Computed values

With linear response in r²SCAN, we obtain for TiAl4C4 (P-3m1) (spin-orbit: if heavy) a total EPC strength of 0.26.

With r²SCAN, we obtain for YAcO2Se (P4mm) (at 600 K) a median group velocity of heat-carrying phonons along the direction of lowest thermal conductivity of 1.8 km/s and a median lifetime of heat-carrying phonons along the direction of lowest thermal conductivity of 31 ps.

Calculations on RbCu₂(SO₄)₂(OH)·H₂O (Cm, monoclinic) with r²SCAN yield a m_e*[010] of 17 m₀.

With WC, we obtain for a (100) film of ScNi2B2C (about 8 Å thick (on the ordered crystal's own axes), with Pd for the outermost Ni) an electronic DOS in a window of about ±0.2 eV centered on the Fermi energy of 0.541 states/eV per atom.

With r²SCAN, we obtain for Mg₄In₇Al (P3̄m1, trigonal) a number of electrons in occupied 5s states per In atom of 1.4, a normalized first moment of the occupied In 5s projected density of states about E_F of -5.08 eV, a number of electrons in occupied 5p states per In atom of 2.3, a normalized first moment of the occupied In 5p projected density of states about E_F of -3.26 eV, a number of electrons in occupied 3p states per Al atom of 1.8 and a normalized first moment of the occupied Al 3p projected density of states about E_F of -4.02 eV.

With r²SCAN shifted to the HSE06 gap, we obtain for Ce(AsO4)F (Pnma) a n (E ∥ a, λ = 589 nm) of 1.98, a b-axis refractive index at 589 nm of 2.02 and a refractive index at 589 nm for light polarized along c of 2.11.

Calculations on Ni₂RhGa (I4̄m2, tetragonal) with r²SCAN yield a g(E_F) of 0.62 per eV per atom.

With r²SCAN+rVV10, we obtain for Na3Pb2NpSe6 (C2/m) a resistivity–mean free path product along the worst axis of 237 ×10⁻¹⁶ Ω m² and a degree of transport spin polarisation of 29 %.